First-principles data

Within r2SCAN+U, monoclinic W2ZnO6 (Cc) is found to have a calculated least direct gap slope with log volume of 4.39 eV, a log moment slope with log volume of 0.39 and a hydrostatic bulk modulus of 179 GPa.
VSb3(PO4)6 (P1) was studied in r2SCAN+U, where its calculated least direct gap slope with log volume equals -4.57 eV, its log moment slope with log volume equals 0.00 and its hydrostatic bulk modulus equals 67.6 GPa.
monoclinic Ti2In2O7 (C2/m) was studied in r2SCAN meta-GGA, where its calculated least direct gap slope with log volume equals -6.08 eV and its hydrostatic bulk modulus equals 138 GPa.
Within r2SCAN meta-GGA, orthorhombic MgP8N14 (Cmcm) is found to have a calculated least direct gap slope with log volume of 0.26 eV and a hydrostatic bulk modulus of 124 GPa.
rhombohedral Y2Ba9Si6O24 (R-3) was studied in r2SCAN meta-GGA, where its calculated least direct gap slope with log volume equals -4.01 eV and its hydrostatic bulk modulus equals 80.3 GPa.
In the lab, GeS (alpha-SnS type, Pnma) shows a bulk modulus of 40.7 GPa. Within r2SCAN+rVV10, GeS (Imm2) is found to have a calculated least direct gap slope with log volume of 0.61 eV and a hydrostatic bulk modulus of 13.3 GPa.
C8H6ClN3O2S4 (P-1) was studied in r2SCAN+rVV10, where its calculated least direct gap slope with log volume equals 1.58 eV and its hydrostatic bulk modulus equals 11.5 GPa.
Within r2SCAN meta-GGA, Sr2LaCu3O6 (P4/mmm) is found to have a calculated least direct gap slope with log volume of -5.21 eV, a log moment slope with log volume of 0.24 and a hydrostatic bulk modulus of 114 GPa.
tetragonal potassium orthovanadate (K3VO4) (I-42m) was studied in r2SCAN meta-GGA, where its calculated least direct gap slope with log volume equals -0.59 eV and its hydrostatic bulk modulus equals 37.9 GPa.
monoclinic Ni2LiP3O10 (P2_1/m) was studied in r2SCAN+U, where its calculated least direct gap slope with log volume equals -2.90 eV, its log moment slope with log volume equals 0.01 and its hydrostatic bulk modulus equals 117 GPa.